Formula	Symmetry	Functional	Result
Sr2ZnAl7	P-4m2	r2SCAN	unit cell volume 218.3 Å³; number of atoms in the cell 10; volume per atom 21.83 Å³
Mg4CdS5	P63/mmc	r2SCAN+rVV10	volume of the unit cell 362.2 Å³; number of formula units Z 2
Ca2HgO2Br2	C2/m	PBEsol	cell volume (14 atoms) 289.8 Å³
Ru5Ir3B4	P-6m2	r2SCAN	cell volume V (Z = 1) 136.8 Å³; volume per atom 11.40 Å³
Cu2CdSiSeTe3	Cm	PBEsol	volume of the conventional unit cell 413.7 Å³; number of formula units Z 2; volume per atom 25.85 Å³
alpha-beryllium sulfate	-	r2SCANh	unit-cell volume (Z = 2) 139.2 Å³
ZnIn4As4S	R3m	HSE12s	unit cell volume (hexagonal axes, Z = 3) 807.3 Å³; volume per atom 26.91 Å³
silver indium tungstate	P2/c	HSE06	cell volume 306.5 Å³; number of atoms in the cell 24; volume per atom 12.77 Å³